1. Pb6Te3Se2S (Pmm2): LDA (remark: doubtful: the cell and its end members may not have kept one structure) energy of mixing from Pb2TeSe and Pb2TeS in the Pmmm structure 2.816 meV/atom